Simulation summary

compound & symmetry & method & result \\
\hline
InGaS2Se & Cmc21 & r²SCAN+D3(BJ) & cell volume V 466.6 Å³; number of atoms in the cell 20 \\
LaYAl2O6 & R32 & MACE-MPA-0 (machine-learned potential) & cell volume V (hexagonal axes) 324.5 Å³; number of atoms in the cell 30 \\
CsCd4As3 & P4/mmm & DFT-r2SCAN & cell volume V 224.9 Å³; number of atoms in the cell 8; volume per atom 28.11 Å³ \\
Co3Os2Si & P63/mmc & DFT-r2SCAN & cell volume V 139.2 Å³; number of formula units Z 2 \\